Computed values

RbICl6 (space group #166) by DFT-LDA -> unit-cell volume (hexagonal axes) 640.2 Å³, number of formula units Z 3, volume per atom 26.68 Å³
CuPdO2 (space group Pmmm) by GGA-PBE -> conventional cell volume 48.32 Å³, number of atoms in the cell 4
Y3ScO6 (space group #146) by r²SCAN -> cell volume (hexagonal axes, 30 atoms) 412.4 Å³
VRu2Rh8Ir (space group #139) by r²SCAN -> volume of the conventional unit cell (Z = 2) 327.4 Å³
Mg4ZnSeTe4 (space group #8) by GGA-PBEsol -> cell volume 614.6 Å³, number of atoms in the cell 20
RbNi2As2 (space group #139) by SCAN -> unit cell volume (10 atoms) 211.7 Å³
KYbP3O9 (space group #188) by r²SCAN -> volume of the unit cell (Z = 2) 423.6 Å³, volume per atom 15.13 Å³
ScGaAlN3 (space group #44) by SevenNet-l3i5 (machine-learned potential) -> volume of the unit cell (12 atoms) 120.4 Å³, volume per atom 10.04 Å³
Zr4Zn2O (space group #12) by r²SCAN -> conventional cell volume 245.3 Å³, number of formula units Z 2
Zr2NS (space group #123) by optB86b-vdW -> cell volume (Z = 1) 59.50 Å³
PbSnF2I2 (space group #99) by PET-MAD-S 1.6 (machine-learned potential) -> unit cell volume (Z = 1) 159.1 Å³, volume per atom 26.51 Å³
GaHf2NbO8 (space group #121) by GGA-PBEsol -> unit cell volume 251.8 Å³, number of atoms in the cell 24